DFT results

HfTi7N8 [Fm-3m] was studied in r2SCAN, where its transition temperature T$_{c}$ calculated with μ* set to 0.10 equals 16 K and its transition temperature T$_{c}$ calculated with μ* set to 0.16 equals 9.8 K.

TiNb2Al2 [P4/mbm] was studied in PBEsol, where its lowest Γ-point phonon frequency excluding acoustic modes (imaginary reported as negative) equals 120.6 cm⁻¹.

Within GW (G₀W₀@r2SCAN), BaAs$_{2}$ [Pc, No. 7] is found to have a theoretical E$_{gap}$ of 0.9 eV.

Within r2SCAN+rVV10, Sn$_{3}$(BF$_{4}$)F$_{5}$ [P2$_{1}$/c, No. 14] is found to have a ΔE$_{hull}$ of 0.0 meV per atom, a cohesive energy of 4.57 eV per atom, a crystal density of 4.56 g/cm3 and a formation energy per atom including spin-orbit coupling of -2.661 eV per atom.

Within r2SCAN, SrPtWO$_{6}$ [P312, No. 149] is found to have a ratio of bulk to shear moduli (K/G) of 2.53, a longitudinal wave speed c$_{L}$ of 4.64 km/s, a sound velocity v$_{T}$ (shear mode) of 2.36 km/s, a mean sound speed of 2.64 km/s, a Debye temperature θ$_{D}$ of 326 K and a minimum lattice thermal conductivity κ$_{min}$ of 0.89 W/m·K.

R-3m Ge4As2Te7(0001) on F-43m InP(111)B was studied in r2SCAN+rVV10 with HSE06 band edges, where its band offset VBM(Ge$_{4}$As$_{2}$Te$_{7}$) − VBM(InP) equals 0.221 eV.

ScNi$_{4}$Rh [F$\bar{4}$3m, No. 216] was studied in r2SCAN, where its Sc-site V$_{zz}$ equals 0.00 ×10²¹ V/m², its Ni-site V$_{zz}$ equals 0.79 ×10²¹ V/m², its EFG asymmetry parameter η at the Ni site equals 0.00, its unsigned quadrupole coupling constant (QCC) of Ni equals 3.09 MHz, its position of the highest-frequency peak in the nickel NQR spectrum equals 1.55 MHz and its Rh-site V$_{zz}$ equals 0.00 ×10²¹ V/m².

Within PBEsol, FePtSi2 [Pmc21] is found to have a bulk elastic modulus of 212 GPa.

K$_{5}$Hf$_{2}$F$_{13}$ [C2/m, No. 12] was studied in r2SCAN, where its E$_{coh}$ with spin-orbit coupling equals 5.03 eV per atom.

hexagonal Zr(0001)/trigonal SrMg$_{2}$As$_{2}$(0001) was studied in r2SCAN+rVV10, where its d$_{min}$ (film–substrate) equals 2.88 Å and its interface dipole barrier equals 1.97 eV.

Within r2SCAN+D3(BJ), a sheet of Nb2CSe2 [P-3m1] (1 layer) is found to have a cleavage energy E$_{cl}$ of 0.5 J/m2.

Within PBEsol, CrCoPd6 [P4/mmm] (remark: not the ground state) is found to have a crystal density of 11.13 g/cm3, a mean NN distance of 2.692 Å, a lattice constant a of 5.399 Å, a lattice parameter c of 3.835 Å and a ⟨d$_{NN}$⟩ (Co site, 12-fold coordination) of 2.699 Å.

A neutral Ga monovacancy in In$_{3}$GaSe$_{4}$ [R3m, No. 160] (32-atom simulation cell) was studied in HISS, where its theoretical width of the largest electronic gap close to E$_{F}$ equals 0.493 eV and its theoretical HOMO-LUMO energy gap ΔE$_{HL}$ equals 0.000 eV.

Within HSE06, Fr$_{2}$SiB$_{4}$O$_{9}$ [C2, No. 5] is found to have a theoretical E$_{gap}$ of 6.0 eV.

Within r2SCAN+rVV10, La$_{4}$SiTeSe$_{2}$ [P2/m, No. 10] is found to have a ΔE$_{f}$ of -1.8 eV per atom.

Within r2SCAN+SOC, BaSrMgP$_{2}$ [Cmc2$_{1}$, No. 36] is found to have a thermoelectric power of the undoped crystal at 900 K of -340 μV/K.

Within r2SCAN, Rb$_{3}$LiCe$_{2}$O$_{6}$ [C2/m, No. 12] is found to have a d$_{NN}$(Ce–O) of 2.27 Å, a d$_{NN}$(Li–O) of 2.42 Å and a d$_{NN}$(Rb–O) of 2.82 Å.

Ga$_{3}$AlP$_{2}$Sb$_{2}$ [R3m, No. 160] (+2.4% uniaxial deformation along [11$\bar{2}$0]) was studied in PET-OMAD-S (machine-learned potential), where its strain-induced change in total energy equals 3.298 meV per atom and its σ$_{uniaxial}$ (tensile > 0) equals 1.824 GPa.

Within r2SCAN+rVV10, LaYTeSe [R3m] is found to have a theoretical fundamental gap including spin–orbit effects of 0.00 eV.

Within PBEsol, Zr$_{4}$AlGa [I422, No. 97] is found to have an electrical resistivity at 300 K of 47 μΩ cm.

A native O interstitial in α-Mg$_{2}$V$_{2}$O$_{7}$ (growth conditions giving the lowest defect formation energy) was studied in r2SCAN with HSE06 band edges, where its E$_{f}$(q = +2, E$_{F}$ = E$_{VBM}$) equals -0.86 eV, its E$_{f}$(q = +1, E$_{F}$ = E$_{VBM}$) equals 1.44 eV, its E$_{f}$(q = 0, E$_{F}$ = E$_{VBM}$) equals 2.61 eV, its E$_{f}$(q = -1, E$_{F}$ = E$_{VBM}$) equals 6.25 eV and its E$_{f}$(q = -2, E$_{F}$ = E$_{VBM}$) equals 8.99 eV.

CaSbF5 [Cc] was studied in HSE06, where its theoretical min. direct gap equals 6.07 eV, its theoretical fundamental gap including spin–orbit effects equals 6.01 eV and its theoretical smallest direct gap including spin–orbit coupling (SOC) equals 6.02 eV.

Within a dielectric-dependent hybrid+SOC, the PbZrO$_{3}$–Ba$_{0.5}$Pb$_{0.5}$Zr$_{0.5}$Hf$_{0.5}$O$_{3}$ heterointerface, coherently strained to (001)-oriented PbZrO$_{3}$ (remark: this method failed a lab check: barrier for electrons) is found to have a band offset CBM(Ba$_{0.5}$Pb$_{0.5}$Zr$_{0.5}$Hf$_{0.5}$O$_{3}$) − CBM(PbZrO$_{3}$) of 0.548 eV.

Within r2SCAN+rVV10 with HSE06 band edges, a Se atom occupying an As lattice site in K$_{3}$AlAs$_{2}$ [P$\bar{1}$, No. 2] (Wyckoff position 2i (0.13, 0.91, 0.54), at the chemical potential limit that most favours the defect) is found to have a defect formation enthalpy with the Fermi energy at midgap of 0.28 eV.